DFT results

Task: estimate the r2SCAN+rVV10 result for Hf₃C₂ (space group Fddd).
Answer: magnetic moment 0.00 μB per formula unit